First-principles data

amorphous Sr0.8Hf0.2O1.2 on InGaP2; r2SCAN with hybrid band edges (remark: a learned potential made the glass; this method failed its lab check); band offset CBM(Sr0.8Hf0.2O1.2) − CBM(InGaP2): 1.341 eV; band offset VBM(InGaP2) − VBM(Sr0.8Hf0.2O1.2): 1.735 eV
CuZn(110) on a Ca-terminated orthorhombic perovskite-type CaZrO3(010) substrate; r2SCAN+rVV10 with HSE06 band edges; electron barrier height: 1.97 eV
Ta2Se(001) contact on tetragonal GeO2(100); r2SCAN+rVV10 with HSE06 band edges (remark: this method failed a lab check: a barrier's change between two metals on one substrate); electron barrier height: -0.136 eV; hole barrier height: 3.89 eV
Co2B(101) contact on KO(110); r2SCAN+rVV10 with HSE06 band edges (remark: this method failed a lab check: a barrier's change between two metals on one substrate); electron barrier height: 2.46 eV; hole barrier height: 1.77 eV
Nb–In2AsP(110) interface; r2SCAN with HSE06 band edges (remark: this method failed a lab check: a barrier's change between two contacts on one III–V crystal; this method failed a lab check: a barrier's change between two nitrides or other such compounds on Si or Ge); electron barrier height: 0.02 eV; hole barrier height: 0.73 eV
Cr–Ge(001) interface; r2SCAN with HSE06 band edges; electron barrier height: 0.70 eV; hole barrier height: -0.04 eV
Tl–GaAs(110) interface; r2SCAN with HSE06 band edges (remark: this method failed a lab check: a barrier's change between two contacts on one III–V crystal; this method failed a lab check: a barrier's change between two nitrides or other such compounds on Si or Ge); electron barrier height: 0.86 eV; hole barrier height: 0.37 eV
PdSn on Si(111); r2SCAN with HSE06 band edges (remark: this method failed its lab check); electron barrier height: 0.66 eV; hole barrier height: 0.46 eV
TiN(100) contact on BaZrO3(100); r2SCAN+rVV10 with HSE06 band edges (remark: this method failed a lab check: a barrier's change between two metals on one substrate); electron barrier height: 0.412 eV; hole barrier height: 4.27 eV
TiSi2–Si(001) interface, with interfacial Pd; r2SCAN with HSE06 band edges (remark: this method failed its lab check); electron barrier height: 0.54 eV; hole barrier height: 0.58 eV
Ni(001) on a fluorite-type BaF2(110) substrate; r2SCAN+rVV10 with HSE06 band edges; electron barrier height: 3.59 eV
1L-GaSe/PdTe2; r2SCAN+rVV10 with HSE06 band edges (remark: this method failed a lab check: a barrier's change between two contacts, against spectra); electron barrier height: 1.29 eV; hole barrier height: 1.69 eV
TiAl2–CdS(000-1) interface; r2SCAN with HSE06 band edges (remark: this method failed its lab check); electron barrier height: 0.35 eV; hole barrier height: 1.81 eV
TaB2(10-12) contact on In4Sn3O12(01-1); r2SCAN+rVV10 with HSE06 band edges (remark: this method failed a lab check: a barrier's change between two metals on one substrate); electron barrier height: -0.63 eV; hole barrier height: 3.41 eV
I-4 Ni3P(110) on F-43m ZrCoBi(110); r2SCAN+rVV10 with HSE06 band edges (remark: this method failed a lab check: a barrier's change between two metals on one substrate); electron barrier height: 0.60 eV; hole barrier height: 0.69 eV
Mo(110) on a zircon-type ZrSiO4(101) substrate; r2SCAN+rVV10 with HSE06 band edges; electron barrier height: 2.23 eV
TiSi2–AlGaN2(10-10) interface; r2SCAN with HSE06 band edges (remark: this method failed its lab check); electron barrier height: 0.84 eV; hole barrier height: 3.34 eV
WC–GaAs(110) interface; r2SCAN with HSE06 band edges (remark: this method failed a lab check: a barrier's change between two contacts on one III–V crystal; this method failed a lab check: a barrier's change between two nitrides or other such compounds on Si or Ge); electron barrier height: 0.56 eV; hole barrier height: 0.66 eV
Lu–SiGe(001) interface; r2SCAN with HSE06 band edges; electron barrier height: 0.221 eV; hole barrier height: 0.813 eV
Te in place of Si at the interface of PtSi(110) on Si(111), 1.3×10¹⁴ per cm²; DFT-r2SCAN (remark: an idealized interface; this method failed its lab check); electron barrier height: 0.33 eV; hole Schottky barrier height: 0.44 eV
NbSn2–AlGaN2(0001) interface; r2SCAN with HSE06 band edges (remark: this method failed its lab check); electron barrier height: 0.47 eV; hole barrier height: 3.71 eV
ScCu–GaP(001) interface; r2SCAN with HSE06 band edges (remark: this method failed its lab check); electron barrier height: 0.82 eV; hole barrier height: 1.41 eV
interfacial fluorine interstitial in the CoSi2(001)/Si0.5Ge0.5(001) contact, 2D concentration of 1.62×10¹⁴ atoms per cm²; DFT-HSE06 (remark: another sort of site lies lower; a lone dopant may differ; an idealized interface; the same calculation in r2SCAN failed its lab check); electron barrier height: 0.46 eV; hole Schottky barrier height: 0.47 eV
TiN(001) on a lithium niobate-type LiTaO3(10−10) substrate; r2SCAN+rVV10 with HSE06 band edges; electron barrier height: 0.706 eV
Ti2AlC–InGaP2(110) interface; r2SCAN with HSE06 band edges (remark: this method failed a lab check: a barrier's change between two contacts on one III–V crystal; this method failed a lab check: a barrier's change between two nitrides or other such compounds on Si or Ge); electron barrier height: 0.70 eV; hole barrier height: 1.03 eV
Mo5Si3(100) contact on BaTe(100); r2SCAN+rVV10 with HSE06 band edges (remark: this method failed a lab check: a barrier's change between two metals on one substrate); electron barrier height: -0.01 eV; hole barrier height: 2.06 eV
hexagonal Co(0001) contact on Mg4Ta2O9(0001); r2SCAN+rVV10 with HSE06 band edges (remark: this method failed a lab check: a barrier's change between two metals on one substrate); electron barrier height: 3.13 eV; hole barrier height: 2.75 eV
Nb3Ge–Si(001) interface; r2SCAN with HSE06 band edges; electron barrier height: 0.26 eV; hole barrier height: 0.86 eV
Cu(100) contact on InPO4(010); r2SCAN+rVV10 with HSE06 band edges (remark: this method failed a lab check: a barrier's change between two metals on one substrate); electron barrier height: 1.51 eV; hole barrier height: 3.02 eV
P42/mnm RuO2(100) on Pnnm FeP2(010); r2SCAN+rVV10 with HSE06 band edges (remark: this method failed a lab check: a barrier's change between two metals on one substrate); electron barrier height: 0.31 eV; hole barrier height: 1.30 eV
Au(111) contact on CaP(10-10); r2SCAN+rVV10 with HSE06 band edges (remark: this method failed a lab check: a barrier's change between two metals on one substrate); electron barrier height: 0.535 eV; hole barrier height: 0.491 eV
a-Si0.7B0.3O1.85 on top of GaN; r2SCAN with hybrid band edges (remark: a learned potential made the glass; this method failed a lab check: barrier for electrons); band offset CBM(Si0.7B0.3O1.85) − CBM(GaN): 4.288 eV